r2SCAN gives RbKNaTiOF₅ (Imm2) a lowest optical phonon at the zone centre (negative if imaginary) of 53.58 cm⁻¹.
r2SCAN predicts that CaDyTiNbO₄N₂ (Pc) has a density of 6.11 g/cm³ and an energy above competing phases of 44 meV/atom.
HSE03 predicts that Zn₂In₂As₂SeS (Pm) (superlattice period 2 + 2) has a calculated band gap of 0.8 eV.
r2SCAN+rVV10 and r2SCAN gives Re₂O₅(SO₄)₂ (Pba2) (remark: signs depend on the cell's orientation) a piezoelectric stress coefficient (e15) of 0.12 C/m², a piezoelectric stress coefficient (e24) of -0.01 C/m², a piezoelectric stress coefficient (e31) of 0.00 C/m², a piezoelectric stress coefficient (e32) of 0.06 C/m² and a piezoelectric stress coefficient (e33) of 0.22 C/m².
r2SCAN+rVV10 gives ZnF₂(101)/TiO₂(100) (P4₂/mnm) a work of separation of 1.82 J/m², a shortest distance across of 1.97 Å and an interface dipole of -0.499 eV.
r2SCAN predicts that Cu₃Cr₈SnS₁₆ (copper chromium tin sulfide) (R3m) has a states at the Fermi level of 0.25 per eV per atom.
r2SCAN gives Ca4RuN4 (P-1) an electrons per atom (filled shells, Ru 4d) of 6.3, a band centre from the valence band top (filled shells, Ru 4d) of -3.98 eV, an electrons per atom (filled shells, N 2p) of 4.5 and a band centre from the valence band top (filled shells, N 2p) of -3.47 eV.
r2SCAN+rVV10 predicts that Zn₂RuCl₈ (zinc ruthenium chloride) (P1̄) has a hole mass (at 17° from [1−11]) of 1.6 m_e and a hole mass (at 7° from [11−1]) of 7.9 m_e.
r2SCAN gives Ni₂Ir intermetallic (I4/mmm) an interband ε2 (0.5 eV) of 97, an interband ε2 (0.75 eV) of 84, an interband ε2 (1 eV) of 60, an interband ε2 (1.25 eV) of 47, an interband ε2 (1.5 eV) of 37 and an interband ε2 (2 eV) of 26.
r2SCAN+rVV10 shifted to the HSE06 gap predicts that HgBrCl (P21/m) has a refractive index at 589 nm (at 31° from a) of 1.93, a refractive index at 589 nm (along b) of 1.94 and a refractive index at 589 nm (at 40° from c) of 2.30.
HSE06 with spin–orbit coupling gives the In₀.₁₈₇₅Ga₀.₈₁₂₅As₀.₂₅Sb₀.₇₅–Al₀.₅Ga₀.₅As₀.₁₈₇₅Sb₀.₈₁₂₅ heterointerface grown on GaSb(001) an electron barrier from the first layer into the second of 0.613 eV, a hole barrier from the first layer into the second of 0.196 eV, a calculated first layer's gap of 0.313 eV and a calculated second layer's gap of 1.12 eV.
r2SCAN+rVV10 predicts that a random mixed crystal of InGaSe (In content 89.6%) (P6₃/mmc) has a mixing energy of 4.5 meV/atom, an interaction parameter of 0.096 eV per shared site, a density of 5.41 g/cm³ and a volume above Vegard's law of 0.1 %.
r2SCAN predicts that Sr₂GeO₄ (I4/mmm) has a bulk modulus of 133 GPa.
r2SCAN gives Zr₄NbPd₃ intermetallic (P4/mmm) a volume of 19 Å³/atom.
r2SCAN+rVV10 with HSE06 band edges gives O on As's site in In2AsP (I-42d) a transition level above valence band (+1/0) of 0.81 eV and a transition level below conduction band (+1/0) of 0.09 eV.
r2SCAN+rVV10 predicts that C₁₂H₁₀Br₂N₂Zn (P1̄) has an elastic constant (C11) of 17.6 GPa, an elastic constant (C12) of 10.9 GPa, an elastic constant (C13) of 12.3 GPa, an elastic constant (C22) of 17.5 GPa, an elastic constant (C23) of 10.6 GPa and an elastic constant (C33) of 18.1 GPa.